M06-SX predicts that ZrAg₂MgSe₄ [No. 82] (+3.6% biaxial strain in the (001) plane) has a calculated smallest direct gap of 3.370 eV and a hole mass (harmonic mean over directions) of 1.036 m_e. r²SCAN gives Pd₂RhMg₈ [No. 71] a field gradient Vzz (Rh) of -3.63 ×10²¹ V/m², a field gradient's asymmetry (Rh) of 0.29, a field gradient Vzz (Pd) of -1.78 ×10²¹ V/m², a field gradient's asymmetry (Pd) of 0.86, a quadrupole coupling size (Pd) of 28.5 MHz and a highest NQR line (Pd) of 7.71 MHz. r2SCAN+rVV10 predicts that MgHgCl4 [C2/m] has an electron mass (at 15° from c) of 0.40 m_e, an electron mass (along b) of 0.42 m_e and an electron mass (at 15° from the normal to the bc plane) of 0.73 m_e. r2SCAN+U predicts that WCuCa₂O₆ [No. 14] has an energy above hull of 40 meV/atom and a density of 6.05 g/cm³.